DFT results

TaZrMnO6 (No. 102) by r2SCAN+U → electron band mass 33.00 mₑ
NdNi2Al3 (P6/mmm) by r²SCAN → bulk modulus B 117 GPa
ZnSnP2(100) [I-42d] on a Si3Ge(110) [P-4m2] [diamond structure (100)] substrate, coincidence cell 2 by r2SCAN+rVV10 with dielectric-dependent hybrid r2SCAN band edges (remark: not checked against measurements) → valence band step from Si3Ge to ZnSnP2 -0.74 eV, conduction band step from Si3Ge to ZnSnP2 0.24 eV
BeZnTe2 (No. 160) by r²SCAN → Kurtz–Perry effective second-harmonic generation coefficient d_KP 20.1 pm/V, largest nonlinear optical coefficient d with fundamental and second harmonic polarised in the same direction 29.9 pm/V, Miller's rule coefficient Δ 0.079 pm/V
Tb2SrO4 (No. 62) by r²SCAN → Sr RMS displacement per axis at 0 K 0.040 Å, Tb RMS displacement per axis at 0 K 0.030 Å, O RMS displacement per axis at 0 K 0.057 Å
AgSbP2S6 (No. 2) by r2SCAN+rVV10 → C44 20.9 GPa, C55 19.4 GPa, C66 11.6 GPa, C14 10.8 GPa, C15 2.4 GPa, C16 -0.4 GPa
Cu2MoO5 (C2/m), (10-1) surface, ending in O over O, from the bulk band edges by r²SCAN → surface IP 6.80 eV
4H-SiC (P63mc), Be on Si's site next to interstitial O by HSE06 (remark: Be_Si–O_i can rearrange into a lower defect; shallow levels aren't counted) → highest stable charge state 0 e, lowest stable q -2 e
GaSe(0001) [P-6m2] on a Si(111) [Fd-3m] substrate by r2SCAN+rVV10 with HSE06 band edges → valence band step from Si to GaSe -0.26 eV, conduction band step from Si to GaSe 0.41 eV; vs experiment: the interface of Si with GaSe: valence band offset 0.74 eV (in size, amorphous Si on cleaved GaSe, photoemission), conduction band offset 0.2 eV (in size, amorphous Si on cleaved GaSe, photoemission)
FeP4 (No. 20), hole carriers by HSE06+SOC → thermopower at 600 K for a doping level of 1e+18 cm⁻³ 662 μV/K, thermopower at 600 K for a doping level of 1e+19 cm⁻³ 465 μV/K, thermopower at 600 K for a doping level of 1e+20 cm⁻³ 276 μV/K, thermopower at 600 K for a doping level of 1e+21 cm⁻³ 120 μV/K
ReKH2Cl8 (No. 2) by r2SCAN+rVV10 → energy above hull (E_hull) 10 meV per atom, crystal binding energy relative to isolated atoms 3.06 eV atom⁻¹, crystallographic density D_x 3.11 g/cm3, DFT+SOC formation energy -1.047 eV atom⁻¹
AlGa2B2As5(010) (No. 8), 3.7 Å thick by GGA-PBEsol → surface formation energy 0.63 J/m2
TiAgF5 (No. 71) by r2SCAN shifted to the HSE06 gap → direct absorption onset at α = 1 μm⁻¹ 3.48 eV, theoretical absorption threshold measured from the band-gap energy 0.11 eV, direct absorption onset at α = 10 μm⁻¹ 3.57 eV, α_dir(589 nm) 0.00 per μm, ideal PCE at 0.5 μm absorber thickness (direct transitions only) 1.3 %
ZnSr2As (No. 38) by r2SCAN+rVV10 → As quadrupolar coupling constant C_Q (absolute value) 59.7 MHz, frequency of the uppermost As NQR line 30.7 MHz
Ag2La4N (No. 12) by r²SCAN → d ln μ/d ln V of the magnetic moment μ 1.30, inverse volume compressibility 53.3 GPa
Ga3RuY3Ge2 (No. 189) by GGA-PBEsol → wavenumber of the lowest-lying optical phonon at the Brillouin zone centre (negative if imaginary) 107.4 cm-1
AlSb0.0625As0.9375/Ga0.875Al0.125As heterojunction, pseudomorphic on Al0.3125Ga0.6875As(001) by HSE06+SOC → conduction band step from AlSb0.0625As0.9375 to Ga0.875Al0.125As -0.00457 eV, valence band step from Ga0.875Al0.125As to AlSb0.0625As0.9375 -0.349 eV, theoretical energy gap of AlSb0.0625As0.9375 1.79 eV, theoretical energy gap of Ga0.875Al0.125As 1.43 eV
Ta2Cu3Tl3S8 (No. 5) by r2SCAN+rVV10 shifted to the HSE06 gap → refractive index at 21° from [001] at a wavelength of 589 nm 2.71, refractive index at 589 nm in a direction 28° from the a axis 2.73, index of refraction for b-polarized light (589 nm) 2.85
Zr3BS2 (No. 12) by r²SCAN → principal EFG component V_zz at the B site -0.03 ×10²¹ V/m²
NiGaSn (F-43m) by r²SCAN → rigidity modulus 46.5 GPa, elastic modulus 122 GPa, negative ratio of transverse to axial strain 0.31, crystallographic density D_x 7.95 g/cm3, inverse volume compressibility 109 GPa, universal anisotropy factor A_U 0.00
LaY7O12 (C2/c) by r²SCAN → average linear thermal expansion coefficient at room temperature 6.6 ×10⁻⁶ K⁻¹, linear thermal expansivity α averaged over the range 300–1000 K 7.7 ×10⁻⁶ K⁻¹, full-QHA average linear expansion coefficient α at room temperature 6.8 ×10⁻⁶ K⁻¹, average Gruneisen parameter at room temperature 1.28, thermal pressure coefficient at room temperature 2.8 MPa/K, zero-point volume expansion 0.60 % of volume
R-Nb2O5 by GW (G0W0@r2SCAN) → theoretical direct gap E_g^dir 4.73 eV, quasiparticle renormalization factor Z at the VBM 0.74, CBM quasiparticle weight Z 0.79, theoretical fundamental gap including spin–orbit effects 4.09 eV, theoretical minimum vertical band gap in the presence of SOC 4.73 eV; vs experiment: Nb2O5 (U3O8 type): band gap 3.3 eV; Nb2O5 (orthorhombic, Pbam): band gap 3.5 eV
MgMnPd6 (I4mm) by PET-OMat-S (machine-learned potential) → cell volume per atom 15.4 Å³/atom
Na4ScSbO6 (C2), at 300 K by r²SCAN → κ_L along a in a single 100 nm grain 4.2 W m-1 K-1, single-grain lattice thermal conductivity κ_l (b axis, 100 nm grain) 3.8 W m-1 K-1, lattice thermal conductivity along the c axis within a single 100 nm grain 3.1 W m-1 K-1